We ran PET-OMat-S (machine-learned potential) on SrCa3Au4P4 (C2/m) and found that its conventional cell volume is 523.3 Å³ and its number of formula units Z is 2.
When BaZrSn2O7 (Imma) is calculated with SevenNet-l3i5+D3(BJ) (machine-learned potential), the unit cell volume is 602.1 Å³, the number of formula units Z is 4 and the volume per atom is 13.68 Å³.
We ran r²SCAN on GaAlAu<sub>2</sub>S<sub>4</sub> (I-4) and found that its unit cell volume is 335.7 Å³, its number of formula units Z is 2 and its volume per atom is 20.98 Å³.
When titanium(III) nitride (TiN) (R3m) is calculated with optB88-vdW, the unit cell volume (hexagonal axes, 12 atoms) is 116.3 Å³ and the volume per atom is 9.691 Å³.
We ran EAM (force field) on W<sub>2</sub>TaMo (P4/mmm) and found that its unit cell volume (4 atoms) is 65.14 Å³.
When Li2BaCaSb2 (P-3m1) is calculated with vdW-DF3-opt2, the volume of the unit cell (6 atoms) is 163.9 Å³.
When ZnLiKTe<sub>2</sub> (C2/m) is calculated with r²SCAN, the unit cell volume is 597.2 Å³ and the number of formula units Z is 4.
When InCdGeAs<sub>3</sub> (Cm) is calculated with r2SCAN+rVV10, the unit cell volume is 313.4 Å³ and the number of formula units Z is 2.
When CrTa<sub>2</sub> (I4/mmm) is calculated with r²SCAN, the unit cell volume is 94.89 Å³, the number of atoms in the cell is 6 and the volume per atom is 15.82 Å³.
We ran r²SCAN on Fe<sub>3</sub>Cr<sub>5</sub>Ba (C2/m) and found that its conventional cell volume is 1256 Å³ and its number of formula units Z is 8.
When aluminum orthovanadate (AlVO<sub>4</sub>) (I-4m2) is calculated with GGA-PBEsol, the unit cell volume is 122.4 Å³ and the number of atoms in the cell is 12.
When AlB<sub>2</sub>N<sub>2</sub>P (P3m1) is calculated with GGA-PBEsol, the cell volume (Z = 2) is 113.1 Å³ and the volume per atom is 9.429 Å³.
We ran LAK on rock-salt magnesium monoxide and found that its conventional cell volume is 74.12 Å³, its number of formula units Z is 4 and its volume per atom is 9.265 Å³.
When Ti<sub>9</sub>Al<sub>4</sub>Fe<sub>3</sub>N<sub>16</sub> (P3m1) is calculated with r²SCAN, the unit cell volume (Z = 1) is 318.7 Å³.
When Fe<sub>5</sub>Nb<sub>2</sub>TaB<sub>2</sub> (P4/mbm) is calculated with r²SCAN, the unit-cell volume is 229.2 Å³ and the number of atoms in the cell is 20.
We ran PET-OMAD-S (machine-learned potential) on Mg<sub>3</sub>CaTe<sub>4</sub> (Pm-3m) and found that its unit cell volume (8 atoms) is 217.5 Å³.
When Ba2Ga3Al4Si (P-4m2) is calculated with SG4, the unit cell volume (Z = 1) is 217.2 Å³.
We ran r²SCAN on GaPdRhUGe (P4/nmm) and found that its cell volume is 181.8 Å³ and its number of atoms in the cell is 10.
We ran r2SCAN+rVV10 on diselenium pentoxide (Se<sub>2</sub>O<sub>5</sub>) (P2<sub>1</sub>/c) and found that its unit cell volume is 424.5 Å³ and its number of atoms in the cell is 28.
When Y2WO6 (P42/mnm) is calculated with r²SCAN, the volume of the unit cell (18 atoms) is 243.5 Å³.
When gamma-zirconium monohydride is calculated with DFT-LDA, the unit cell volume is 49.74 Å³ and the number of formula units Z is 2.
When FeYb<sub>2</sub>C<sub>4</sub> (Ibam) is calculated with r²SCAN, the cell volume is 360.4 Å³ and the number of formula units Z is 4.
When TiRbSSe (Pmm2) is calculated with SevenNet-0 (machine-learned potential), the conventional cell volume is 127.5 Å³ and the number of formula units Z is 1.
When Al<sub>6</sub>P<sub>4</sub>SbAs (Cm) is calculated with GGA-PBEsol, the volume of the unit cell (Z = 2) is 531.2 Å³.